DFT results

- Co7Ni3 in Amm2: DFT (r2SCAN) volume of the conventional unit cell (Z = 2) 213.8 Å³
- Ga2Al2PSbAs2 in Pm: r2SCAN+D3(BJ) volume of the conventional unit cell (8 atoms) 187.1 Å³
- CsLiTeCl6 in P312: DFT (PBEsol) volume of the conventional unit cell 289.1 Å³, number of formula units Z 1
- IrNi<sub>6</sub>PtSi<sub>8</sub> in No. 6: GFN1-xTB (tight binding) (remark: doubtful: it relaxed to a cell whose proportions differ from the given one's by over 8%) volume of the conventional unit cell (Z = 1) 230.4 Å³, volume per atom 14.40 Å³
- KNa4LiAlAs3 in P-1: DFT (r2SCAN) volume of the conventional unit cell 470.6 Å³, number of atoms in the cell 20
- BiCuFN in No. 160: DFT (LDA) volume of the conventional unit cell (hexagonal axes) 164.9 Å³, number of formula units Z 3
- B<sub>2</sub>SbSc<sub>4</sub>Te in No. 187: DFT (PBEsol) volume of the conventional unit cell (Z = 1) 151.4 Å³
- BaTiF6 in R-3m: DFT (LDA) volume of the conventional unit cell (hexagonal axes) 319.4 Å³, number of atoms in the cell 24
- GeLi<sub>4</sub>O<sub>10</sub>SiTi<sub>2</sub> in No. 115: DFT (PBEsol) volume of the conventional unit cell 186.3 Å³, number of formula units Z 1, volume per atom 10.35 Å³
- iron platinum in No. 166: DFT (PBEsol) volume of the conventional unit cell (hexagonal axes) 81.07 Å³, number of atoms in the cell 6
- Be<sub>2</sub>C<sub>2</sub>Co<sub>4</sub>Mo<sub>3</sub>W<sub>3</sub> in No. 216: DFT (r2SCAN) volume of the conventional unit cell (112 atoms) 1306 Å³
- CuGa<sub>2</sub>PSe<sub>2</sub> in No. 119: DFT (r2SCAN) volume of the conventional unit cell (Z = 2) 255.3 Å³, volume per atom 21.28 Å³
- CdMg<sub>2</sub>O<sub>4</sub>Zn in No. 121: hybrid DFT (HSE06) volume of the conventional unit cell 205.5 Å³, number of atoms in the cell 16, volume per atom 12.84 Å³
- LiO<sub>6</sub>PZr<sub>2</sub> in No. 123: MACE-MPA-0 (machine-learned potential) volume of the conventional unit cell 139.9 Å³, number of atoms in the cell 10
- GeMo<sub>2</sub>SiV<sub>12</sub> in No. 202: DFT (r2SCAN) volume of the conventional unit cell 867.6 Å³, number of formula units Z 4, volume per atom 13.56 Å³
- BrHIK in No. 1: MACE-MPA-0 (machine-learned potential) volume of the conventional unit cell (4 atoms) 165.5 Å³